Calculated properties

compound & space group & system & functional & remark & result \\
\hline
Sr2Ag2ZrS5 & C2/m & holes & r2SCAN with spin–orbit coupling & The undoped crystal's own electrons and holes change the coefficient by 10 μV/K or more up to 10¹⁸ per cm³ at 600 K and up to 10¹⁹ at 900 K, and the second set's often at heavier doping and lower temperature too. Those values, of which some even have their sign reversed, hang on the gap, and on giving electrons and holes the same relaxation time. r2SCAN usually makes a gap too narrow. HSE06 gives these bands a gap of 1.16 eV & absolute Seebeck coefficient S(T = 900 K) at doping level N = 1e+19 cm⁻³ 334 uV/K; absolute Seebeck coefficient S(T = 900 K) at doping level N = 1e+20 cm⁻³ 237 uV/K; absolute Seebeck coefficient S(T = 900 K) at doping level N = 1e+21 cm⁻³ 104 uV/K \\
wurtzite CdSe & P63mc & holes & HSE06 with spin–orbit coupling & - & absolute Seebeck coefficient S(T = 900 K) at doping level N = 1e+18 cm⁻³ 664 uV/K; absolute Seebeck coefficient S(T = 900 K) at doping level N = 1e+19 cm⁻³ 466 uV/K; absolute Seebeck coefficient S(T = 900 K) at doping level N = 1e+20 cm⁻³ 273 uV/K; absolute Seebeck coefficient S(T = 900 K) at doping level N = 1e+21 cm⁻³ 119 uV/K \\
F2NaNbO2 & #14 & holes & r2SCAN with spin–orbit coupling & The holes are so heavy that they may hop rather than move in bands, which the calculation assumes & absolute Seebeck coefficient S(T = 900 K) at doping level N = 1e+18 cm⁻³ 853 uV/K; absolute Seebeck coefficient S(T = 900 K) at doping level N = 1e+19 cm⁻³ 655 uV/K; absolute Seebeck coefficient S(T = 900 K) at doping level N = 1e+20 cm⁻³ 456 uV/K; absolute Seebeck coefficient S(T = 900 K) at doping level N = 1e+21 cm⁻³ 257 uV/K \\
Nb2FePdSn2 & I-42d & electrons & HSE06 with spin–orbit coupling & - & absolute Seebeck coefficient S(T = 900 K) at doping level N = 1e+18 cm⁻³ -200 uV/K; absolute Seebeck coefficient S(T = 900 K) at doping level N = 1e+19 cm⁻³ -450 uV/K; absolute Seebeck coefficient S(T = 900 K) at doping level N = 1e+20 cm⁻³ -299 uV/K; absolute Seebeck coefficient S(T = 900 K) at doping level N = 1e+21 cm⁻³ -134 uV/K \\
AsIn3Se3 & #8 & electrons & HSE06 with spin–orbit coupling & - & absolute Seebeck coefficient S(T = 900 K) at doping level N = 1e+18 cm⁻³ -366 uV/K; absolute Seebeck coefficient S(T = 900 K) at doping level N = 1e+19 cm⁻³ -188 uV/K; absolute Seebeck coefficient S(T = 900 K) at doping level N = 1e+20 cm⁻³ -68 uV/K \\
CCaN2 & #166 & electrons & r2SCAN with spin–orbit coupling & - & absolute Seebeck coefficient S(T = 900 K) at doping level N = 1e+18 cm⁻³ -590 uV/K; absolute Seebeck coefficient S(T = 900 K) at doping level N = 1e+19 cm⁻³ -393 uV/K; absolute Seebeck coefficient S(T = 900 K) at doping level N = 1e+20 cm⁻³ -210 uV/K; absolute Seebeck coefficient S(T = 900 K) at doping level N = 1e+21 cm⁻³ -115 uV/K \\
PtSiTi & #216 & electrons & r2SCAN with spin–orbit coupling & The undoped crystal's own electrons and holes change the coefficient by 10 μV/K or more up to 10¹⁸ per cm³ at 900 K, and the second set's often at heavier doping and lower temperature too. Those values hang on the gap, and on giving electrons and holes the same relaxation time. HSE06 gives these bands a gap of 1.55 eV & absolute Seebeck coefficient S(T = 900 K) at doping level N = 1e+18 cm⁻³ -446 uV/K; absolute Seebeck coefficient S(T = 900 K) at doping level N = 1e+19 cm⁻³ -482 uV/K; absolute Seebeck coefficient S(T = 900 K) at doping level N = 1e+20 cm⁻³ -295 uV/K; absolute Seebeck coefficient S(T = 900 K) at doping level N = 1e+21 cm⁻³ -136 uV/K \\
AgBiOS & #129 & electrons & HSE06 with spin–orbit coupling & - & absolute Seebeck coefficient S(T = 900 K) at doping level N = 1e+18 cm⁻³ -494 uV/K; absolute Seebeck coefficient S(T = 900 K) at doping level N = 1e+19 cm⁻³ -305 uV/K; absolute Seebeck coefficient S(T = 900 K) at doping level N = 1e+20 cm⁻³ -144 uV/K \\
HfAl4C4 & P-3m1 & electrons & r2SCAN with spin–orbit coupling & The undoped crystal's own electrons and holes change the coefficient by 10 μV/K or more up to 10²⁰ per cm³ at 300 K, up to 10²¹ at 600 K and up to 10²¹ at 900 K, and the second set's often at heavier doping and lower temperature too. Those values, of which some even have their sign reversed, hang on the overlap, and on giving electrons and holes the same relaxation time. r2SCAN can close a real gap & absolute Seebeck coefficient S(T = 900 K) at doping level N = 1e+18 cm⁻³ -2 uV/K; absolute Seebeck coefficient S(T = 900 K) at doping level N = 1e+19 cm⁻³ -2 uV/K; absolute Seebeck coefficient S(T = 900 K) at doping level N = 1e+20 cm⁻³ -3 uV/K; absolute Seebeck coefficient S(T = 900 K) at doping level N = 1e+21 cm⁻³ -17 uV/K \\
BaSrTe4 & #125 & holes & HSE06 with spin–orbit coupling & - & absolute Seebeck coefficient S(T = 900 K) at doping level N = 1e+18 cm⁻³ 436 uV/K; absolute Seebeck coefficient S(T = 900 K) at doping level N = 1e+19 cm⁻³ 354 uV/K; absolute Seebeck coefficient S(T = 900 K) at doping level N = 1e+20 cm⁻³ 173 uV/K \\
BiNSr4Te & #107 & electrons & HSE06 with spin–orbit coupling & - & absolute Seebeck coefficient S(T = 900 K) at doping level N = 1e+18 cm⁻³ -505 uV/K; absolute Seebeck coefficient S(T = 900 K) at doping level N = 1e+19 cm⁻³ -320 uV/K; absolute Seebeck coefficient S(T = 900 K) at doping level N = 1e+20 cm⁻³ -149 uV/K \\
As2LaO2YZn2 & #99 & holes & r2SCAN with spin–orbit coupling & The undoped crystal's own electrons and holes change the coefficient by 10 μV/K or more up to 10¹⁸ per cm³ at 900 K, and the second set's often at heavier doping and lower temperature too. Those values hang on the gap, and on giving electrons and holes the same relaxation time. r2SCAN usually makes a gap too narrow. HSE06 gives these bands a gap of 1.49 eV & absolute Seebeck coefficient S(T = 900 K) at doping level N = 1e+18 cm⁻³ 663 uV/K; absolute Seebeck coefficient S(T = 900 K) at doping level N = 1e+19 cm⁻³ 486 uV/K; absolute Seebeck coefficient S(T = 900 K) at doping level N = 1e+20 cm⁻³ 293 uV/K; absolute Seebeck coefficient S(T = 900 K) at doping level N = 1e+21 cm⁻³ 120 uV/K \\
RhTeY & #216 & electrons & HSE06 with spin–orbit coupling & - & absolute Seebeck coefficient S(T = 900 K) at doping level N = 1e+18 cm⁻³ -526 uV/K; absolute Seebeck coefficient S(T = 900 K) at doping level N = 1e+19 cm⁻³ -445 uV/K; absolute Seebeck coefficient S(T = 900 K) at doping level N = 1e+20 cm⁻³ -271 uV/K; absolute Seebeck coefficient S(T = 900 K) at doping level N = 1e+21 cm⁻³ -117 uV/K \\
LiMg2Tl & #225 & electrons & HSE06 with spin–orbit coupling & - & absolute Seebeck coefficient S(T = 900 K) at doping level N = 1e+18 cm⁻³ -16 uV/K; absolute Seebeck coefficient S(T = 900 K) at doping level N = 1e+19 cm⁻³ -16 uV/K; absolute Seebeck coefficient S(T = 900 K) at doping level N = 1e+20 cm⁻³ -17 uV/K; absolute Seebeck coefficient S(T = 900 K) at doping level N = 1e+21 cm⁻³ -24 uV/K \\
AgSeTl & #62 & electrons & HSE06 with spin–orbit coupling & - & absolute Seebeck coefficient S(T = 900 K) at doping level N = 1e+18 cm⁻³ -563 uV/K; absolute Seebeck coefficient S(T = 900 K) at doping level N = 1e+19 cm⁻³ -406 uV/K; absolute Seebeck coefficient S(T = 900 K) at doping level N = 1e+20 cm⁻³ -225 uV/K; absolute Seebeck coefficient S(T = 900 K) at doping level N = 1e+21 cm⁻³ -100 uV/K \\
CdC7H2O6·3H2O & #1 & holes & r2SCAN with spin–orbit coupling & - & absolute Seebeck coefficient S(T = 900 K) at doping level N = 1e+18 cm⁻³ 802 uV/K; absolute Seebeck coefficient S(T = 900 K) at doping level N = 1e+19 cm⁻³ 604 uV/K; absolute Seebeck coefficient S(T = 900 K) at doping level N = 1e+20 cm⁻³ 405 uV/K; absolute Seebeck coefficient S(T = 900 K) at doping level N = 1e+21 cm⁻³ 207 uV/K \\